RuFeCaSiP [Imm2, orthorhombic] by revTPSS (remark: doubtful: it includes the strain energy of another functional's geometry) => energy of mixing from CaFe2SiP and CaRu2SiP in the I4mm structure 29.58 meV/atom